Calculated properties

| crystal | case | theory | calculated band gap [eV] |
|---|---|---|---|
| RuZr3O | (110)-oriented slab, about 9 Å thick (on the ordered crystal's own axes) | DFT (LDA) | 0.00 |